Simulation summary

r2SCAN run on barium orthotellurate (P2₁/c) finished: cell volume (20 atoms) = 341.8 Å³, volume per atom = 17.09 Å³
PBE run on MgIrGa₂ (Fm3̄m) finished: cell volume (Z = 4) = 246.6 Å³, volume per atom = 15.41 Å³
PET-MAD-S 1.6 (machine-learned potential) run on BaAlS₂F (P4/mmm) finished: cell volume = 95.14 Å³, number of atoms in the cell = 5
PET-OMat-S (machine-learned potential) run on MgFeO₂ (R3̄m) finished: cell volume (hexagonal axes, 12 atoms) = 121.4 Å³
r2SCAN run on CaAl₄S₇ (Pmn2₁) finished: cell volume (24 atoms) = 558.2 Å³
r²SCAN+rVV10 run on Rb₂LiTbCl₆ (Fm3̄m) finished: cell volume = 1082 Å³, number of atoms in the cell = 40
PET-OMat-S (machine-learned potential) run on Mg₈Al (I4/mmm) finished: cell volume = 397.0 Å³, number of formula units Z = 2
r2SCAN run on Ni₃Ga₃Ge₄ (Im3̄m) finished: cell volume (Z = 4) = 594.8 Å³, volume per atom = 14.87 Å³
r2SCAN run on Mo₆SbAs (Pm3̄) finished: cell volume = 126.6 Å³, number of atoms in the cell = 8, volume per atom = 15.82 Å³
r2SCAN run on ScZrCoCu (F4̄3m) finished: cell volume = 265.1 Å³, number of atoms in the cell = 16, volume per atom = 16.57 Å³
PBEsol run on Li₂InAs (P4/mmm) finished: cell volume (Z = 1) = 69.40 Å³
vdW-DF-cx run on Pb₂TiTaO₆ (P4/mmm) finished: cell volume (10 atoms) = 128.3 Å³